At the DFT (PBEsol) level, CaSi3 (space group I4/mmm) shows a density of states within about 0.4 eV of the Fermi energy of 0.350 states/eV per atom.

At the DFT (PBEsol) level, orthorhombic CrPt5 (space group No. 38) shows a density of states within about 0.4 eV of the Fermi energy of 1.335 states/eV per atom and a largest on-site spin moment of 2.425 Bohr magnetons.